Simulation summary

Y4Ga2O (space group I4/mmm)
functional: DFT (r2SCAN)
Drude plasma frequency: 1.61 eV
RMS Fermi velocity: 3.15 ×10⁵ m/s
resistivity–mean free path product (ρλ): 66.7 ×10⁻¹⁶ Ω m²
lowest plasma frequency ωp: 1.45 eV
max. plasma freq.: 1.89 eV
ρ × λ (best axis): 54.2 ×10⁻¹⁶ Ω m²

CoGa₂VTe₆ (space group #156)
functional: r2SCAN+rVV10
remark: the magnetic order is undecided
total magnetic moment per atom: 0.1 μB per atom

Hf₂ZrPd₄Si₄ (space group #71)
functional: DFT (LDA)
remark: doubtful: it includes the strain energy of another functional's geometry
ΔHf: -0.9 eV atom⁻¹

BeSiN₂(100) [Pna2₁] with a Cu(111) [Fm-3m] overlayer
functional: r2SCAN+rVV10
remark: this method failed a lab check: work of separation
work of separation: 2.14 J m⁻²

Y₂Au₆Al (space group #164)
functional: DFT (r2SCAN)
ħω_p (intraband, unscreened): 5.01 eV
smallest principal Drude plasma energy ħω_p: 4.88 eV
energy of the lowest-lying plasmon: 11.34 eV
−Re(ε)/Im(ε) at a wavelength of 633 nm: 1.3
solar absorptance of an opaque sample: 27 %
T_vis of a 10 nm film: 34 %

α-BeI₂ (space group #72), O replacing I, chemical potentials set by the host's decomposition products
functional: r2SCAN+rVV10 with HSE06 band edges
remark: further charges may be stable
ΔHf (EF = E_VBM + Eg/2): 2.51 eV

Ti₂IrN (space group #166)
functional: DFT (r2SCAN)
main component Vzz of the EFG tensor at Ti: -0.86 ×10²¹ V/m²
asymmetry parameter of the electric field gradient at Ti: 0.00
magnitude of the Ti quadrupole coupling constant: 5.13 MHz
highest NQR transition frequency for Ti: 1.10 MHz
main component Vzz of the EFG tensor at N: 0.13 ×10²¹ V/m²
asymmetry parameter of the electric field gradient at N: 0.00

Ca₃Pd₂Au₂Ge₄ (space group #71)
functional: DFT (r2SCAN)
number of electrons in occupied 4p states per Ge atom: 3.4
centre of gravity of the occupied Ge 4p states with respect to the Fermi energy: -3.08 eV

Y2Pd2In (space group Immm)
functional: DFT (r2SCAN)
main component Vzz of the EFG tensor at In: 7.31 ×10²¹ V/m²
asymmetry parameter of the electric field gradient at In: 0.73
magnitude of the In quadrupole coupling constant: 136 MHz
highest NQR transition frequency for In: 21.7 MHz

Hf₂ZrTaN₄ (space group #156)
functional: mBEEF
ΔHf: -1.6 eV atom⁻¹

CdZn₃S₄ (space group #215), temp. 300 K
functional: DFT (r2SCAN)
cubic anharmonic force as a percentage of the harmonic force at classical thermal displacements: 21
percentage contribution of four-phonon processes to the scattering of heat-carrying phonons: 19
percentage of lattice thermal conductivity from wave-like tunnelling: 1

τ-Hf₃Ni₂₀B₆
functional: DFT (r2SCAN)
remark: metallic, and in good metals electrons carry most of the heat
B/G: 2.54
compressional wave velocity: 6.09 km s⁻¹
shear-wave speed cs: 3.09 km s⁻¹
mean sound velocity vm: 3.47 km s⁻¹
θ_Debye: 476 K
minimum lattice thermal conductivity κ_min: 1.5 W/m·K

Cu₂CdSiSe₄ (space group #31)
functional: DFT (LDA)
remark: doubtful: the gap is so narrow that the bands may be inverted
average electron effective mass: 0.05 m_e

In₄AsP₃ (space group #38), As_In–In_As double antisite, charge: 0
functional: r2SCAN+rVV10
antisite pair formation energy (nearby sites): 3.24 eV

GaP2O6F (space group C2/c)
functional: DFT (r2SCAN)
ΔHf: -2.3 eV atom⁻¹

Ca₂SnO₄(010) [Pbam] with a MgF₂(101) [P4₂/mnm] overlayer
functional: r2SCAN+rVV10
work of separation: 0.82 J m⁻²
minimum atom–atom distance between film and substrate: 2.01 Å
dipole-induced potential shift at the interface: 1.25 eV

C₃₂H₄₀N₂O₄ (space group #1)
functional: r2SCAN+rVV10
number of electrons in occupied 2p states per N atom: 3.3
normalized first moment of the occupied N 2p projected density of states about the VBM: -4.84 eV

SrIn₂N₂ (space group #194)
functional: r2SCAN shifted to the HSE06 gap
calculated absorption onset relative to the band gap: 0.04 eV
direct absorption onset at α = 10 μm⁻¹: 2.80 eV
589 nm absorption coefficient due to k-conserving transitions: 6.0 per μm
ideal solar cell efficiency η (thickness L = 0.5 μm, direct absorption): 30.3 %

Sr₂P₂O₇ (space group #12)
functional: DFT (r2SCAN)
ΔE(VB1–VB2): 0.15 eV

Na₂PuZr₂Te₆ (space group #12)
functional: hybrid DFT (HSE06)
calculated electronic band gap: 0.0 eV

TiMo₂S₄ (space group #12)
functional: hybrid DFT (HSE06)
calculated electronic band gap: 0.3 eV

CaCd2Sb2 (space group P-3m1), (0001) surface, slab: large
functional: the study of adsorption in HSE06+D4 (starting from r2SCAN's structures)
HSE06-D4 adsorption energy of CO: -0.19 eV

La₂W (space group #139)
functional: rMS-RPBEl
V/N: 30 Å³/atom

Tb₃Si₂O₆Cl₅ (space group #12)
functional: DFT (r2SCAN)
elastic modulus c46: 1.1 GPa

Ra₂AsI (space group #166)
functional: r2SCAN+rVV10
average electron effective mass: 0.46 m_e

BiInSe (space group #62)
functional: r2SCAN+rVV10
energy above the hull (EAH): 0.0 meV/atom
atomisation energy per atom: 3.08 eV atom⁻¹
mass density: 7.27 g/cm^3
heat of formation with spin-orbit effects included: -0.438 eV atom⁻¹

Tb₃FeGaS₇ (space group #173), temp. 300 K
functional: DFT (r2SCAN)
cubic anharmonic force as a percentage of the harmonic force at classical thermal displacements: 18
percentage contribution of four-phonon processes to the scattering of heat-carrying phonons: 12
percentage of lattice thermal conductivity from wave-like tunnelling: 31

CeEuAl2O6 (space group Imm2)
functional: DFT (r2SCAN)
shortest Al–O bond length: 1.88 Å
shortest Ce–O bond length: 2.33 Å
shortest Eu–O bond length: 2.38 Å

MgTaF6 (space group C2/m)
functional: hybrid DFT (HSE06)
max abs(m) in Ta atomic spheres: 0.41 Bohr magnetons

MgCuAu₄ (space group #12)
functional: DFT (r2SCAN)
shear elastic modulus: 24.4 GPa
Young's modulus of elasticity: 68.9 GPa
Poisson ratio (ν): 0.41
mass density: 14.7 g/cm^3
bulk modulus: 128 GPa
universal anisotropy index (5G_V/GR + KV/KR − 6): 5.5

BaCuSeF(100) surface (space group #129), top layer BaCuSeF, then BaCuSeF, from the bulk band edges
functional: DFT (r2SCAN)
surface EA: 1.5 eV

RhPdAl₄ (space group #12)
functional: DFT (r2SCAN)
N(EF): 0.16 per eV per atom